Computed values

Q: What does SevenNet-0 (machine-learned potential) give for CoNiPd2 (space group P2/m, monoclinic)?
A: The ΔH_mix relative to CoPd (R-3m) and NiPd (R-3m) is 11.12 meV per atom.